{"formula": "B2 ScCd", "sg": "Pm-3m", "xc": "Meep, on r2SCAN", "wire-grid PER at 365 nm [dB]": 20.1, "WGP transmittance at 365 nm [%]": 65}
{"formula": "BiCuSe2", "sg": "Pnma", "xc": "Meep, on r2SCAN with the gap of HSE06", "wire-grid PER at 365 nm [dB]": 30.7, "WGP transmittance at 365 nm [%]": 65}